Computed values

1. La2ZrTe5 (Pnma): r2SCAN + spin-orbit coupling valence-band spin splitting 0.00 meV, k-linear spin-splitting coefficient of the valence band 0.00 eV Å, energy separation of the spin-split conduction bands 0.00 meV, spin-splitting strength α in the conduction band 0.00 eV Å